DFT results

Calculations on Tb at the Nb position in monoclinic aluminum orthoniobate [No. 12] with r2SCAN with HSE06 band edges (remark: further charges may be stable) yield a N_unpaired (excluding 4f, q = 0) of 0.00, a N_unpaired (excluding 4f, q = -1) of 1 and a N_unpaired (excluding 4f, q = -2) of 0.00.
Calculations on Er at the Y position in Y₄N₂S₃ [No. 58] (at (x, y, z) = (0.21, 0.44, 0), Wyckoff 4g) with r2SCAN with HSE06 band edges yield a N_unpaired (excluding 4f, q = +3) of 1, a N_unpaired (excluding 4f, q = +2) of 0.00 and a N_unpaired (excluding 4f, q = 0) of 0.00.
With r2SCAN with HSE06 band edges, we obtain for Nd on K's site in KIO4 [I41/a] (remark: further charges may be stable) a N_unpaired (excluding 4f, q = +2) of 0.00 and a N_unpaired (excluding 4f, q = +1) of 1.